compound	space group	functional	result
HfZrO4	Pc	PET-OMAD-S (machine-learned potential)	cell volume 132.8 Å³; number of atoms in the cell 12; volume per atom 11.07 Å³
Al4 Ca1 Tb1	F-43m	BEEF-vdW	cell volume 495.6 Å³; number of formula units Z 4
As1 Cl1 Hg3 O4	P2_13	r2SCAN meta-GGA	cell volume 606.2 Å³; number of atoms in the cell 36
Mg24Zn4CrV3O32	I4/mmm	r2SCAN+U	cell volume (Z = 2) 1216 Å³
Np3 Rb4 S8 Sc1	R-3m	r2SCAN+rVV10	cell volume (hexagonal axes, 48 atoms) 1319 Å³
Al3 B1 P4	P-4m2	PET-OMAD-S (machine-learned potential)	cell volume (Z = 1) 144.1 Å³
NaBrF4	I4/mcm	HSE06+D3	cell volume 339.4 Å³; number of atoms in the cell 24
Nb1 O4 Y1	Cmmm	DFT (PBEsol)	cell volume 156.9 Å³; number of formula units Z 2
Cr2 O11 Sb2	R32	r2SCAN+U	cell volume (hexagonal axes, 45 atoms) 627.3 Å³; volume per atom 13.94 Å³
In1 Se1	I4/mmm	r2SCANh	cell volume 198.9 Å³; number of atoms in the cell 8; volume per atom 24.86 Å³
LaRuPbSi	P21/m	r2SCAN meta-GGA	cell volume (8 atoms) 179.6 Å³
tetragonal scheelite BiVO4	I4_1/a	SevenNet-l3i5 (machine-learned potential)	cell volume (Z = 4) 315.7 Å³; volume per atom 13.15 Å³
Hg4 S1 Se1 Te2	P3m1	DFT (PBEsol)	cell volume 245.5 Å³; number of formula units Z 1; volume per atom 30.69 Å³
antiperovskite Ni3CdN	-	r2SCAN meta-GGA	cell volume 55.60 Å³; number of formula units Z 1
Ba1 Na6 P1	R-3m	r2SCAN meta-GGA	cell volume (hexagonal axes, 24 atoms) 994.8 Å³; volume per atom 41.45 Å³
Al1 Ga1 In1 O6 Sc1	R3	DFT-LDA	cell volume (hexagonal axes, Z = 3) 308.0 Å³